Calculated properties

| crystal | space group | system | method | remark | result | experiment |
|---|---|---|---|---|---|---|
| ZrClF | R3̄m, no. 166 | - | HSE06+D3 | - | calculated Eg^dir 2.42 eV; crystallographic density Dx 4.88 g/cc; energy above the lowest-energy combination of other phases 193 meV/atom | - |
| K3Li7Be10P10 | Pm | - | r2SCAN+rVV10 | - | volume 16.8 Å³ per atom | - |
| InOF | R3̄m, no. 166 | - | DFT (PBE) | - | calculated lowest direct bandgap 1.966 eV | - |
| AlZrSi | I4₁/amd, no. 141 | (112) surface plane | r2SCAN meta-GGA | - | surface energy γ 1.52 J m⁻² | - |
| cubic-phase GaN containing 10^16.5 magnesium atoms/cm³ and 10^19 indium atoms/cm³, grown in 10^−1 bar of hydrogen at 1400 °C (anion share 1) and subsequently heat-treated at 900 °C | - | - | VASP (PBEsol with hybrid band edges) | hydrogen from H2 or its compound with the anion, whichever gives it the lower chemical potential | acceptor energy level 0.127 eV | - |
| CrTlCl₃ | C2/c, no. 15 | - | DFT (PBE) | - | E_f -1.02 eV atom⁻¹ | - |
| Cd₂LaSbO₆ | R3, no. 146 | - | HSE06 hybrid DFT | - | calculated Eg^dir 3.51 eV; crystallographic density Dx 6.87 g/cc; energy above the lowest-energy combination of other phases 49 meV/atom | - |
| Pd₃B | Pnma, no. 62 | (001) surface plane, slab thickness = 4.8 Å | DFT (PBE) | - | electronic density of states near the Fermi level (within about 0.2 eV) 0.354 states/eV per atom | - |
| Tl4SrS3 | I4/mcm | - | r2SCAN+rVV10 | - | calculated bandgap 0.67 eV | - |
| YBO₃ | R3̄c, no. 167 | - | r2SCAN meta-GGA | - | crystallographic density Dx 4.13 g/cc; energy above the lowest-energy combination of other phases 32 meV/atom; cohesive energy Ec 7.11 eV atom⁻¹ | - |
| RuTa₃C₃ | P4/mmm, no. 123 | - | r2SCAN meta-GGA | - | volume 11.7 Å³ per atom | - |
| Ta₂Si | I4/mcm, no. 140 | - | r2SCAN meta-GGA | - | crystallographic density Dx 13.48 g/cc; total DOS at the Fermi energy 0.48 per eV per atom | density = 13.5 g/cm³ (C16) |
| Rh₂Si | Fm3̄m, no. 225 | - | r2SCAN meta-GGA | - | crystallographic density Dx 8.98 g/cc; cohesive energy Ec 5.93 eV atom⁻¹; total DOS at the Fermi energy 0.583 per eV per atom | Rh2Si (PbCl2 type, Pnma): density = 9.899 g/cm³ (X-ray density) |
| δ′-NbN | - | +1% isotropic strain within the (0001) plane | PET-MAD-S 1.6 (machine-learned potential) | - | minimum optical phonon frequency ω_min at the Γ point (imaginary modes negative) 166.2 1/cm | - |
| ScLaO₃ | P6̄m2, no. 187 | - | PET-OMAD-S (machine-learned potential) | - | minimum optical phonon frequency ω_min at the Γ point (imaginary modes negative) 127.9 1/cm; average lattice thermal conductivity at 300 K 10.72 W m-1 K-1; basal-plane (⊥ c) lattice thermal conductivity at T = 300 K 7.882 W m-1 K-1; c-axis phonon thermal conductivity κph at T = 300 K 16.39 W m-1 K-1; average lattice thermal conductivity of the isotopically pure crystal at 300 K 10.72 W m-1 K-1 | - |
| AuLa | Fm3̄m, no. 225 | - | DFT (PBE) | - | net spin moment 0.00 μB/atom | - |
| gamma-TiCu | P4/nmm | -1.2% biaxial strain in the (110) plane | DFT (PBEsol) | - | unit-cell parameter a 3.073 Å; cell parameter along the c axis 5.765 Å; crystallographic density Dx 6.798 g/cc; average nearest-neighbor distance 2.535 Å; distance from titanium to the closest atom in its first coordination shell 2.572 Å; longest Ti–neighbour distance in the first coordination sphere 3.084 Å | unstrained TiCu (B11, P4/nmm): a = 3.12, c = 5.92 Å; unstrained TiCu (amorphous): density = 6.25 g/cm³ |
| Sb₂PoSe₂ | R3̄m, no. 166 | - | r2SCAN+D4 | - | crystallographic density Dx 6.78 g/cc; energy above the lowest-energy combination of other phases 86 meV/atom | - |
| BiRbS₂ | R3̄m, no. 166 | - | DFT (PBEsol) | - | minimum optical phonon frequency ω_min at the Γ point (imaginary modes negative) 54.78 1/cm; average lattice thermal conductivity at 300 K 1.823 W m-1 K-1; basal-plane (⊥ c) lattice thermal conductivity at T = 300 K 2.027 W m-1 K-1; average lattice thermal conductivity of the isotopically pure crystal at 300 K 1.827 W m-1 K-1 | - |
| A15 V₃Si | - | - | DFT (PBE) | - | electronic density of states near the Fermi level (within about 0.2 eV) 1.515 states/eV per atom | - |
| In₄NiLa | Cmcm, no. 63 | (110) surface plane, nonmagnetic calculation | r2SCAN meta-GGA | - | electron work function 3.59 eV | - |
| high-temperature hexagonal Al₂BaO₄ | - | - | a fit to the RPA's screening (on r2SCAN's bands) | - | inverse screening length 1.35 Å⁻¹ | - |
| NbMo2Pt | P42/mmc | - | DFT (PBEsol) | - | volume 15.8 Å³ per atom | - |
| TlPb2S2Cl | Cmme | - | r2SCAN+rVV10 | - | calculated bandgap 1.51 eV | - |